First-principles data

- rhombohedral sodium metaniobate (space group R3c): DFT (r2SCAN) Pugh's ductility index (B/G) 2.25, longitudinal wave velocity 6.45 km/s, transverse acoustic velocity 3.40 km/s, average sound speed v_avg 3.81 km/s, Debye temperature θ_D 495 K, lower limit of lattice thermal conductivity 1.4 W/(m K)
- Sr2Zn2Sn (space group C2/m): DFT (r2SCAN) (remark: metallic, and in good metals electrons carry most of the heat) Pugh's ductility index (B/G) 1.46, longitudinal wave velocity 3.70 km/s, transverse acoustic velocity 2.21 km/s, average sound speed v_avg 2.45 km/s, Debye temperature θ_D 239 K, lower limit of lattice thermal conductivity 0.49 W/(m K)